GGA-PBEsol gives Fe3CoNi2 (C2/m) (remark: another spin order may be lower) a total magnetic moment of 10.66 μB/formula unit.